Simulation summary

Formula; Space group; Case; Functional; Remark; Result; measured
Ta2AgPdAl2; C2/m; -; EAM (force field); doubtful: it relaxed to a cell whose proportions differ from the given one's by over 8%; lowest optical phonon at the zone centre (negative if imaginary) -68.92 cm⁻¹; -
barium lead oxide; R3m; -; HSE06 hybrid DFT; -; calculated band gap 0.0 eV; -
In2S3; R-3c; -; r2SCAN meta-GGA; -; electronic permittivity by r2SCAN 7.80; In2S3 (β, I41/amd): electronic permittivity 6.5 (300 K, n-type)
a-O-Ga (40 at.% Ga, balance O); -; As_Ga defect, mean over sites; HSE06 hybrid DFT; "this method missed its lab check; a learned potential made the glass"; "vertical level above valence band (charge +1 to +2) 0.67 eV; vertical level below conduction band (charge +1 to +2) 3.07 eV; vertical level above valence band (charge +1 to 0) 3.48 eV; vertical level below conduction band (charge +1 to 0) 0.27 eV; vertical level above valence band (charge 0 to +1) 0.28 eV; vertical level below conduction band (charge 0 to +1) 3.47 eV"; -
orthorhombic ZnSiN2 (010) grown on cubic HfO2 (110); -; -; r²SCAN+rVV10; -; "work of separation 2.17 J/m²; shortest distance across 1.61 Å; interface dipole 2.41 eV"; -
dibismuth trimolybdenum dodecaoxide; P21/c; on the r2SCAN structure; B3LYP; -; calculated band gap 4.1 eV; band gap 2.88 eV
OsAl2; I4/mmm; (105) surface; r2SCAN meta-GGA; -; surface energy 2.3 J/m²; -
ordered CdS0.2Se0.2Te0.6; R3m; on the lattice of Hg5SSeTe3; PET-MAD-S 1.6 (machine-learned potential); -; lowest optical phonon at the zone centre (negative if imaginary) 19.93 cm⁻¹; -
TiSn3O8; Immm; +2% biaxial strain in the (001) plane; DD-PBE0; -; calculated band gap 3.5 eV; -
Zr2O(AsO4)2; Cmce; -; r2SCAN meta-GGA; -; "elastic constant (C11) 230 GPa; elastic constant (C12) 56.0 GPa; elastic constant (C13) 62.4 GPa; elastic constant (C22) 264 GPa; elastic constant (C23) 141 GPa; elastic constant (C33) 259 GPa"; -
wurtzite MgSe; P63mc; F on Se's site; r²SCAN+rVV10 with HSE06 band edges; -; "zero phonon line (hole capture at charge 0) 2.86 eV; relaxation energy (hole capture at charge 0) 0.91 eV; mean phonon energy (hole capture at charge 0) 29 meV; lower bound on the Huang Rhys factor (hole capture at charge 0) 31.1; classical barrier to nonradiative capture (hole capture at charge 0) 1.05 eV; emission peak if radiative (hole capture at charge 0) 1.95 eV"; -
dysprosium sulfofluoride(001); P4/nmm; -; r²SCAN+rVV10; -; surface energy 0.7 J/m²; -
actinium(III) chloride; P63/m; -; r²SCAN+rVV10; -; "electrons per atom (filled shells, Ac 6d) 1.6; electrons per atom (filled shells, Ac 5f) 0.4; band centre from the valence band top (filled shells, Ac 5f) -1.35 eV; electrons per atom (filled shells, Cl 3p) 5.4; band centre from the valence band top (filled shells, Cl 3p) -1.27 eV"; -
Co2NiPt3; Cmmm; -; r2SCAN meta-GGA; -; "field gradient Vzz (Ni) 2.56 ×10²¹ V/m²; quadrupole coupling size (Ni) 10.0 MHz; highest NQR line (Ni) 5.03 MHz"; -
Zn7Al5; C2/m; -; r2SCAN meta-GGA; -; elastic constant (C46) -10.1 GPa; -
4H-carborundum; -; Ni_C defect, site 2a at 0 0 0.19, in the growth that favours it most; r²SCAN with HSE06 band edges; -; "formation energy with Fermi level at valence band top (charge +2) 1.97 eV; formation energy with Fermi level at valence band top (charge +1) 3.50 eV; formation energy with Fermi level at valence band top (charge 0) 5.54 eV; formation energy with Fermi level at valence band top (charge -1) 8.36 eV; formation energy with Fermi level at valence band top (charge -2) 11.60 eV"; -
Rb3U2PuTe6; C2/m; -; r²SCAN+rVV10; -; "mean Bader charge (Rb) 0.78 e; mean Bader charge (U) 1.74 e; mean Bader charge (Pu) 1.58 e; mean Bader charge (Te) -1.23 e"; -
BaLa4Si3O13; P63; -; r²SCAN+SOC; -; r2SCAN gap with the coupling 5.14 eV; -
Nb2O5 (110) with a Pt (111) overlayer; -; -; r²SCAN+rVV10; -; spacing 2.10 Å; -
elpasolite Cs2NaLuCl6; -; -; r²SCAN+rVV10; -; "field gradient Vzz (Cs) 0.00 ×10²¹ V/m²; field gradient Vzz (Na) 0.00 ×10²¹ V/m²; field gradient Vzz (Lu) 0.00 ×10²¹ V/m²; field gradient Vzz (Cl) 4.11 ×10²¹ V/m²; field gradient's asymmetry (Cl) 0.00; quadrupole coupling size (Cl) 8.12 MHz"; -
ScI3; -; Ti substituting for Sc in a sheet, 1 in 8; r2SCAN meta-GGA; -; ionization potential 5.5 eV; -
HfTaMo; I4mm; -; r2SCAN meta-GGA; -; mean interband ε2 from 800 to 2500 nm 38; -
SnCl4·2H2O; Pbcn; -; r²SCAN+rVV10; -; "shear modulus 8.0 GPa; Young's modulus 20.0 GPa; Poisson ratio 0.26; density 2.74 g/cm³; hydrostatic bulk modulus 12.2 GPa; universal anisotropy index 0.97"; -
Y2TiIr4Ga3; P-4m2; -; r2SCAN meta-GGA; -; volume 18 Å³ per atom; -